- Na4SeS [P4/mmm]: r2SCAN D_calc 2.317 g/cm³, nearest-neighbor distance averaged over all atoms 2.849 Å, average distance d_avg from Se to the 8 nearest atoms 2.900 Å, average distance d_avg from S to the 8 nearest atoms 2.839 Å
- Pd5SbSe2 [I4/mmm, tetragonal]: r2SCAN+rVV10 Young's modulus of elasticity 47.5 GPa, ν 0.34, D_calc 9.19 g/cm³, bulk modulus −V(∂P/∂V) 47.6 GPa
- LaIrZnGe2 [I-4m2, tetragonal]: r2SCAN E_form -0.65 eV atom⁻¹
- AgScSnS3 [Pnma, orthorhombic]: r2SCAN shifted to the HSE06 gap static refractive index n(0) 2.91, ε∞ 8.49, index of refraction n for 589 nm light 3.35, optical birefringence (λ → ∞) 0.144, Δn(589 nm) 0.203, E_onset (direct absorption, α = 1/μm) 2.33 eV
- Ti2Mn4Zn3C3 [C2/c, monoclinic]: r2SCAN partial DOS of Ti 3d states at EF per eV and Ti atom 0.70, partial DOS of Mn 3d states at EF per eV and Mn atom 0.47, partial DOS of Zn 3d states at EF per eV and Zn atom 0.008, partial DOS of C 2p states at EF per eV and C atom 0.032
- R-3m Bi(0001) on Pbca ZnSb(001): r2SCAN+rVV10 shortest nearest-neighbor distance across the interface 2.86 Å, interfacial dipole energy -0.254 eV
- LaZn3As3 [Pnma, orthorhombic], Mg_La center, under the most favorable growth conditions for the defect: r2SCAN with HSE06 band edges defect formation energy at the valence band maximum (q = 0) 0.82 eV, defect formation energy at the valence band maximum (q = -1) 0.83 eV
- Pd4AuB [C2/m, monoclinic], (110) face: r2SCAN work function φ 4.78 eV